First-principles data

trigonal RbScGeCl6 [P312]
functional: DFT (PBEsol)
cell volume (Z = 1): 272.9 Å³
volume per atom: 30.32 Å³

tetragonal La2NiGa10 [I4/mmm]
functional: MACE-MPA-0 (machine-learned potential)
cell volume: 507.9 Å³
number of formula units Z: 2

rhombohedral InAl5As6 [R3]
functional: HSE06 hybrid DFT
cell volume (hexagonal axes, 36 atoms): 852.2 Å³

CsRbF2 [P4/mmm]
functional: PBE+D3
cell volume: 101.9 Å³
number of formula units Z: 1
volume per atom: 25.48 Å³

cubic BaB8 [Im-3m]
functional: r2SCAN meta-GGA
cell volume (54 atoms): 608.0 Å³

AgS2 [C2/m]
functional: r2SCAN+rVV10
cell volume (Z = 4): 254.5 Å³

monoclinic Y3Sc7 [C2/m]
functional: r2SCAN meta-GGA
cell volume: 546.9 Å³
number of atoms in the cell: 20

tetragonal Pb3ZrTi2O9 [P4mm]
functional: SevenNet-l3i5 (machine-learned potential)
remark: doubtful: it relaxed to a cell whose proportions differ from the given one's by over 8%
cell volume (15 atoms): 217.6 Å³

tetragonal ZrMn4Ga8 [I4/mmm]
functional: r2SCAN meta-GGA
cell volume (26 atoms): 390.0 Å³
volume per atom: 15.00 Å³

monoclinic TaNbVSi6 [P2]
functional: HSE06 hybrid DFT
cell volume: 124.1 Å³
number of atoms in the cell: 9

hexagonal W2Re3C5 [P-6m2]
functional: r2SCAN meta-GGA
cell volume (10 atoms): 101.4 Å³

tetragonal CeAu6Si2 [P4/mmm]
functional: SevenNet-l3i5 (machine-learned potential)
cell volume (9 atoms): 168.6 Å³

orthorhombic Th4CHS [Imma]
functional: r2SCAN meta-GGA
cell volume: 659.4 Å³
number of atoms in the cell: 28

trigonal HgSnS [P3m1]
functional: r2SCAN meta-GGA
cell volume: 82.67 Å³
number of formula units Z: 1

orthorhombic Mg3SSe2 [Immm]
functional: r2SCAN meta-GGA
cell volume: 233.1 Å³
number of formula units Z: 2
volume per atom: 19.42 Å³

tetragonal ordered GaP0.25As0.75 [I-42m]
functional: MACE-MPA-0 (machine-learned potential)
cell volume: 366.1 Å³
number of atoms in the cell: 16

trigonal Co3CuAl4 [P3m1]
functional: rVV10
cell volume (8 atoms): 105.7 Å³
volume per atom: 13.22 Å³

tetragonal ScZrAl [I4mm]
functional: r2SCAN meta-GGA
cell volume: 125.8 Å³
number of atoms in the cell: 6

Ga3As2Sb [Cm]
functional: DFT (PBEsol)
cell volume: 590.0 Å³
number of formula units Z: 4

monoclinic PbAlF7 [P2/c]
functional: r2SCAN meta-GGA
cell volume: 211.0 Å³
number of atoms in the cell: 18

hexagonal NbW3S4Se4 [P-6m2]
functional: rev-vdW-DF2
cell volume: 233.9 Å³
number of atoms in the cell: 12

cubic BaSrZnWO6 [F-43m]
functional: DFT (PBEsol)
cell volume (40 atoms): 512.2 Å³

orthorhombic K4MgCdO4 [I222]
functional: r2SCAN meta-GGA
cell volume: 361.2 Å³
number of formula units Z: 2

tetragonal InAlP2 [P-4m2]
functional: GFN1-xTB (tight binding)
cell volume: 95.01 Å³
number of formula units Z: 1
volume per atom: 23.75 Å³

triclinic Hf15SiO32 [P1]
functional: HSE06 hybrid DFT
cell volume: 549.1 Å³
number of atoms in the cell: 48

orthorhombic PdSbS [Pca2_1]
functional: r2SCAN+rVV10
cell volume (Z = 4): 240.8 Å³

tetragonal Ag2Zn2O5 [P4_2mc]
functional: r2SCAN meta-GGA
cell volume: 243.5 Å³
number of formula units Z: 2

trigonal In2GaNAs2 [P3m1]
functional: PET-OMAD-S (machine-learned potential)
cell volume (6 atoms): 133.6 Å³

trigonal MgPd3Co2 [P-3m1]
functional: HSE06 hybrid DFT
cell volume (Z = 1): 86.71 Å³

monoclinic Zr3TaSe8 [C2/m]
functional: r2SCAN+D3(BJ)-ATM
cell volume (Z = 2): 594.0 Å³

AgKIn2O2 [Cm]
functional: r2SCAN meta-GGA
cell volume (Z = 2): 265.5 Å³

SrTiO3 [R3m]
functional: rigid-ion Morse (force field)
remark: doubtful: this method may have relaxed the cell to another structure than the given one
cell volume (hexagonal axes, Z = 3): 181.1 Å³